Computed values

Within r²SCAN, Pd8BiP2 [C2/m] is found to have a unit cell volume (Z = 2) of 347.8 Å³ and a volume per atom of 15.81 Å³.
CsK<sub>2</sub>InF<sub>4</sub> (cesium potassium indium fluoride) [Cm, No. 8] was studied in HSE, where its unit cell volume equals 378.9 Å³ and its number of atoms in the cell equals 16.